Q: What does r²SCAN give for Ca3Cu2Zn2Si4 [Immm]?
A: The energy above hull is 42 meV/atom, the cohesive energy is 3.68 eV/atom, the states at Fermi level is 0.36 per eV per atom, the unenhanced Sommerfeld coefficient is 9.3 mJ/(mol K²) and the density is 3.95 g/cm³.

Q: What does r2SCAN+rVV10, harmonic, at constant volume give for Y5BiTe4 (yttrium bismuth telluride) [Immm, no. 71]?
A: The harmonic heat capacity at 298 K by r2SCAN is 243 J/(mol K).

Q: What does r²SCAN give for intermetallic Ta6MoPd [I4/mmm, no. 139]?
A: The energy above hull is 26 meV/atom, the cohesive energy is 7.32 eV/atom, the states at Fermi level is 0.50 per eV per atom, the unenhanced Sommerfeld coefficient is 9.36 mJ/(mol K²), the density is 15.49 g/cm³ and the formation energy with spin-orbit coupling is -0.142 eV/atom.

Q: What does r²SCAN give for Na3Cr2US6 (sodium chromium uranium sulfide) [C2/m, no. 12]?
A: The energy above hull is 26 meV/atom, the cohesive energy is 4.20 eV/atom, the states at Fermi level is 0.08 per eV per atom, the unenhanced Sommerfeld coefficient is 2.3 mJ/(mol K²), the density is 4.21 g/cm³ and the formation energy with spin-orbit coupling is -1.412 eV/atom.

Task: estimate the r²SCAN result for FMo2O7Sc [P2/c, no. 13].
Answer: isochoric heat capacity (50 K) 28 J/(mol K), isochoric heat capacity (100 K) 85 J/(mol K), isochoric heat capacity (200 K) 162 J/(mol K), isochoric heat capacity (298 K) 202 J/(mol K), isochoric heat capacity (600 K) 250 J/(mol K) and isochoric heat capacity (1000 K) 264 J/(mol K)

Q: What does r²SCAN give for PdAlO2 (palladium aluminum oxide) [R-3m, no. 166]?
A: The energy above hull is 0.0 meV/atom, the cohesive energy is 5.57 eV/atom, the states at Fermi level is 0.11 per eV per atom, the unenhanced Sommerfeld coefficient is 1.04 mJ/(mol K²) and the density is 6.63 g/cm³.

Q: What does r²SCAN give for In2HfO5 (indium hafnium oxide) [Pnma, no. 62]?
A: The isochoric heat capacity (50 K) is 32.0 J/(mol K), the isochoric heat capacity (100 K) is 74.4 J/(mol K), the isochoric heat capacity (200 K) is 131.2 J/(mol K), the isochoric heat capacity (298 K) is 159.2 J/(mol K), the isochoric heat capacity (600 K) is 187.2 J/(mol K) and the isochoric heat capacity (1000 K) is 194.4 J/(mol K).

Q: What does r²SCAN give for intermetallic Sr3Ir4Al4 [I-43m, no. 217]?
A: The energy above hull is 79 meV/atom, the cohesive energy is 5.06 eV/atom, the states at Fermi level is 0.48 per eV per atom, the unenhanced Sommerfeld coefficient is 12.3 mJ/(mol K²), the density is 8.12 g/cm³ and the formation energy with spin-orbit coupling is -0.664 eV/atom.

Q: What does r²SCAN give for SrPtSi (strontium platinum silicide) [P213, no. 198]?
A: The energy above hull is 0.0 meV/atom, the cohesive energy is 5.14 eV/atom, the states at Fermi level is 0.17 per eV per atom, the unenhanced Sommerfeld coefficient is 1.23 mJ/(mol K²), the density is 7.48 g/cm³ and the formation energy with spin-orbit coupling is -1.078 eV/atom.

Task: estimate the PBEsol+DMFT result for a film, in (100) orientation, of intermetallic CrCo5 (slab thickness ca. 7 Å, Miller indices {110} in the underlying cubic lattice, Rh substitution at the outermost Co positions).
Answer: electronic heat capacity coefficient γ 37.176 mJ/(mol K²)

Task: estimate the r²SCAN result for intermetallic Y3Co2Pt [P4/mmm, no. 123].
Answer: energy above hull 56 meV/atom, cohesive energy 5.09 eV/atom, states at Fermi level 0.39 per eV per atom, unenhanced Sommerfeld coefficient 5.46 mJ/(mol K²), density 8.00 g/cm³ and formation energy with spin-orbit coupling -0.498 eV/atom

Task: estimate the PBEsol+DMFT result for O5PRu2 [I41/amd, no. 141] (lattice parameters set to Fe2PO5 values).
Answer: electronic heat capacity coefficient γ 3.000 mJ/(mol K²)